r2SCAN+rVV10 predicts that Au2RuBr6 (C2/c) has an E_hull of 53 meV/atom, a cohesive energy Ec of 2.78 eV/atom, a D(EF) of 0.24 per eV per atom, a bare Sommerfeld coefficient of 5.04 mJ/(mol K²), a ρ of 6.41 g/cc and a formation enthalpy with spin-orbit coupling of -0.190 eV/atom.
r²SCAN gives ScIn8 (I4/mmm) an E_hull of 90 meV/atom, a cohesive energy Ec of 2.67 eV/atom, a D(EF) of 0.53 per eV per atom, a bare Sommerfeld coefficient of 11.34 mJ/(mol K²) and a ρ of 7.17 g/cc.
r²SCAN predicts that LiAg2NpS4 (P2/m) has an E_hull of 77 meV/atom, a cohesive energy Ec of 3.91 eV/atom, a D(EF) of 0.06 per eV per atom, a bare Sommerfeld coefficient of 1.12 mJ/(mol K²), a ρ of 6.21 g/cc and a formation enthalpy with spin-orbit coupling of -0.978 eV/atom.
r²SCAN predicts that NiMnSe2 (P-3m1) has a vib. entropy (50 K) of 13.6 J/(mol K), a vib. entropy (100 K) of 49.2 J/(mol K), a vib. entropy (200 K) of 106.0 J/(mol K), a vib. entropy (298 K) of 143.6 J/(mol K), a vib. entropy (600 K) of 211.6 J/(mol K) and a vib. entropy (1000 K) of 262.4 J/(mol K).
r2SCAN, quasi-harmonic to first order, at constant pressure, with the electrons' part, if any predicts that Ti2MoCu (P4/mmm) has a heat capacity at constant pressure at 300 K (r2SCAN) of 97.2 J/(mol K).
r²SCAN gives La2In (P-6m2) an E_hull of 7 meV/atom, a cohesive energy Ec of 3.91 eV/atom, a D(EF) of 0.75 per eV per atom, a bare Sommerfeld coefficient of 5.31 mJ/(mol K²) and a ρ of 6.53 g/cc.
r²SCAN predicts that La12Co5In (Immm) has an E_hull of 32 meV/atom, a cohesive energy Ec of 4.17 eV/atom, a D(EF) of 0.65 per eV per atom, a bare Sommerfeld coefficient of 27.5 mJ/(mol K²) and a ρ of 6.70 g/cc.
r²SCAN gives Cs2Cd(SeO3)2 (R-3m) a heat capacity at constant volume (50 K) of 82 J/(mol K), a heat capacity at constant volume (100 K) of 142 J/(mol K), a heat capacity at constant volume (200 K) of 197 J/(mol K), a heat capacity at constant volume (298 K) of 226 J/(mol K), a heat capacity at constant volume (600 K) of 257 J/(mol K) and a heat capacity at constant volume (1000 K) of 268 J/(mol K).